Formula, Symmetry, Theory, Result
AlCu2BSe4, I-4, OFR2, unit cell volume 303.2 Å³; number of atoms in the cell 16; volume per atom 18.95 Å³
potassium thorium rhenium nitride KThReN4, P2_1/m, r2SCAN meta-GGA, unit cell volume (14 atoms) 290.4 Å³
lutetium cobalt iridium germanide LuCoIrGe2, I-4m2, rev-vdW-DF2, unit cell volume 164.6 Å³; number of formula units Z 2
Li4PH, I41/a, r2SCAN+D4, cell volume V (Z = 4) 340.8 Å³